DFT results

formula & space group & functional & result \\
\hline
In$_2$GaAlO$_6$ & P-6m2, No. 187 & vdW-DF-C09 & cell volume (10 atoms) 115.1 Å³; volume per atom 11.51 Å³ \\
La$_2$Zn$_3$NiAl$_2$ & P3m1, No. 156 & r2SCAN meta-GGA & conventional cell volume 166.1 Å³; number of formula units Z 1 \\
VAu & P4/mmm & PET-OMat-S (machine-learned potential) & volume of the conventional unit cell 31.33 Å³; number of formula units Z 1; volume per atom 15.66 Å³ \\
Ba$_3$SrRu$_2$O$_9$ & P-3m1, No. 164 & r2SCAN meta-GGA & unit-cell volume 221.0 Å³; number of atoms in the cell 15; volume per atom 14.73 Å³ \\